Calculated properties

rhombohedral MnCaO2 (R-3m, rhombohedral) | r²SCAN+U and HSE06 | static permittivity 18
rhombohedral LaGaO3 (R-3c), +3.6% uniaxial strain along [1-100] | r2SCAN meta-GGA | static permittivity 33; vs experimental value: unstrained LaGaO3 (orthorhombic, Pnma): static permittivity 25 (at 1 MHz)
tetragonal Sr5B4TeO14 (P4/mnc, tetragonal) | r2SCAN meta-GGA | static permittivity 14
scheelite SrWO4 (I41/a), -0.75% uniaxial strain along [110] | r2SCAN meta-GGA | static permittivity 9; vs experimental value: unstrained SrWO4 (scheelite, I41/a): static permittivity 8.1 (ceramic, at microwave frequency)
hexagonal CuEr3GeS7 (P6_3, hexagonal) | r2SCAN meta-GGA | static permittivity 15
rhombohedral Sr4TeSe3 (R-3m, rhombohedral), using the Ba4TeSe3 cell parameters | GGA-PBEsol | static permittivity 18
rhombohedral ScBiTe3 (R3m, rhombohedral) | r²SCAN+rVV10 | static permittivity 34
Sr2ScGaS5 (Cmc21) | r2SCAN meta-GGA | static permittivity 14
cubic GaAuTi (F-43m, cubic) | r2SCAN meta-GGA | static permittivity 26
monoclinic ZnBeTeSe (Cc, monoclinic) | GGA-PBEsol | static permittivity 10
gamma-PbGe4O9 | r2SCAN meta-GGA | static permittivity 14
monoclinic NdB3O6 (C2/c, monoclinic) | r2SCAN meta-GGA | static permittivity 8
benitoite-type TiBaGe3O9 | r2SCAN meta-GGA | static permittivity 13
monoclinic Rb2HPO4·2H2O (P2_1/c, monoclinic) | r2SCAN meta-GGA | static permittivity 7
orthorhombic CaO3 (Aea2, orthorhombic) | r2SCAN meta-GGA | static permittivity 9
monoclinic AlLuK2O4 (P2/m, monoclinic) | GGA-PBEsol | static permittivity 20